Simulation summary

Formula & Space group & System & Functional & Remark & Result \\
\hline
AlCr2O6V & R3 & - & r2SCAN+U and HSE06 & - & highest longitudinal-optic (LO) polar mode frequency 779 cm^-1 \\
thallium pentaphosphide & Pmc21 & - & HSE06 & - & optical permittivity ε_opt 9.44; real part of the refractive index 3.07; n_max − n_min 0.275; sub-gap reflectivity R 0.259; electronic polarisability 25.1 Å³ per formula unit \\
HfZrAu2 & P4mm & - & PET-OMAD-S (machine-learned potential) & - & formation energy from the elements -0.57 eV/atom \\
Cd8Mg8OS7Se8 & Cm & - & HSEsol & - & average volume per atom 24.2 A^3/atom \\
Mo2PtTi3 (110) & P4/mmm & film thickness 6.7 Å & r2SCAN & - & calculated Eg 0.00 eV \\
LaAuAlSi2 & I4mm & - & PBEsol & - & lowest optical phonon frequency at Γ (imaginary shown as negative) 72.56 cm^-1; phonon-limited basal-plane resistivity at 300 K 19.10 uOhm cm; e-ph resistivity at 300 K (I ∥ c) 49.17 uOhm cm; electron-phonon coupling constant λ 0.507; electron mean free path at 300 K 7.930 nm \\
anhydrite (calcium sulfate) & - & Y_Ca, in the growth environment that most promotes this defect & r2SCAN with HSE06 band edges & - & formation energy in the +1 charge state with the Fermi level at the valence band maximum -3.40 eV; formation energy in the 0 charge state with the Fermi level at the valence band maximum 2.88 eV; formation energy in the -1 charge state with the Fermi level at the valence band maximum 7.21 eV; formation energy in the -3 charge state with the Fermi level at the valence band maximum 19.38 eV \\
P3S2SbSc6 & C2/m & - & r2SCAN & - & Drude plasma energy ħΩ_p 3.92 eV; r.m.s. Fermi speed 6.12 ×10⁵ m/s; bulk resistivity × electron mean free path 20.3 ×10⁻¹⁶ Ω m²; plasma frequency along the direction where it is lowest 3.61 eV; maximum plasma energy ħω_p 4.09 eV; product of resistivity and electron mean free path along the most favourable axis 18.5 ×10⁻¹⁶ Ω m² \\
AsLaZr & P4/nmm & - & PBEsol & - & electrical resistivity at 300 K 45.4 uOhm cm \\
C12H13N3O3 & P-1 & - & r2SCAN+rVV10 & - & band-gap shift per unit pressure -89.8 meV/GPa; calculated ∂Eg/∂(ln V) 1.21 eV; calculated rate of change of the minimum vertical gap with the natural logarithm of volume -0.05 eV; inverse volume compressibility 13.5 GPa \\
Ga5N2PSb2 & R3m & - & PET-OMAD-S (machine-learned potential) & - & lowest optical phonon frequency at Γ (imaginary shown as negative) 31.65 cm^-1 \\
N2O2Pt & R-3m & at a pressure of 2 GPa & LDA & without LO-TO splitting & top zone-centre optical mode 2385 cm^-1 \\
Al7PSb6 & I-4m2 & - & MACE-MPA-0 (machine-learned potential) & - & formation energy from the elements -0.20 eV/atom \\
CsRbSn2Cl6 & C2/c & - & r2SCAN+rVV10 & - & average partial charge on cesium by Bader partitioning 0.88 e; average partial charge on rubidium by Bader partitioning 0.88 e; average partial charge on tin by Bader partitioning 1.23 e; average partial charge on chlorine by Bader partitioning -0.71 e \\
CoO6SbSr2 & P21/c & - & r2SCAN+U & - & cobalt 3d occupation number per atom 6.7; mean energy of the filled cobalt 3d states measured from the valence band edge -4.85 eV; antimony 5s occupation number per atom 0.6; mean energy of the filled antimony 5s states measured from the valence band edge -8.10 eV; antimony 5p occupation number per atom 1.0; mean energy of the filled antimony 5p states measured from the valence band edge -4.62 eV \\
PZr2 & Pnma & - & r2SCAN & - & electric field gradient (EFG) Vzz at phosphorus nuclei 3.05 ×10²¹ V/m²; η of the EFG at P 0.16 \\
Sr2Au3Ga4Sn & P-4m2 & - & r2SCAN & - & tin 5s occupation number per atom 1.3; occupied Sn 5s band centre relative to EF -7.66 eV; tin 5p occupation number per atom 2.8; occupied Sn 5p band centre relative to EF -3.68 eV \\
SmCuIn2 & I4/mmm & - & r2SCAN & - & formation energy from the elements -0.47 eV/atom \\
CaO8Ti4 & P-1 & - & r2SCAN+U & - & me* (DOS) 3.1 m₀; effective conduction band density of states (300 K) 1.3e+20 cm^-3; energy offset of the next same-spin conduction band 0.11 eV; hole effective mass 9.4 m₀; density of states effective mass of holes 18 m₀; NV (300 K) 1.9e+21 cm^-3 \\
AlSe8W4 & F-43m & - & HSE06 & - & calculated Eg 0.88 eV \\
ZrS(001) on Y2MoO6(100) & - & - & r2SCAN+rVV10 & - & shortest nearest-neighbour distance across the interface 2.10 Å; interfacial dipole -0.600 eV \\
C22H34MnN6O12 & P-1 & - & r2SCAN+rVV10 & - & effective mass of electrons 7.50 m₀ \\
Al4CuFe3 & P4/mmm & - & r2SCAN & - & first-neighbor distance r(Fe–Al) 2.50 Å; first-neighbor distance r(Cu–Al) 2.58 Å \\
B20 osmium monosilicide & - & elements: metals & r2SCAN & - & ΔE for the lowest-energy site swap of two unlike atoms 1.92 eV \\